Computed values

N3 Sr2 Ta1 (#15) was studied in the Bethe-Salpeter equation (on r2SCAN's bands, from G0W0's gap), where its calculated optical gap (first bright exciton, based on the G₀W₀ band gap) equals 3.50 eV. LiSi2N3 (Cmc21) (gap: G0W0) was studied in the Bethe-Salpeter equation (on r2SCAN's bands, from G0W0's gap), where its calculated optical gap (first bright exciton, based on the G₀W₀ band gap) equals 7.15 eV. Within the Bethe-Salpeter equation (on r2SCAN's bands, from G0W0's gap), KB3S5 (P1) (gap: G0W0) is found to have a calculated optical gap (first bright exciton, based on the G₀W₀ band gap) of 3.72 eV.